Calculated properties

Q: What does r2SCAN meta-GGA give for Ru$_2$WAl in No. 123?
A: The volume is 13.9 Å³ per atom.

Q: What does r2SCAN meta-GGA give for Cs2AgTlCl5F in I4mm?
A: The volume is 28.0 Å³ per atom.

Task: estimate the vdW-DF3-opt2 result for KNa2VO4 in I-42m (at 5 GPa).
Answer: volume 13.7 Å³ per atom

Q: What does r2SCAN meta-GGA give for Sr$_5$GeAs$_2$ in No. 33 (without spin polarization)?
A: The volume is 33.1 Å³ per atom.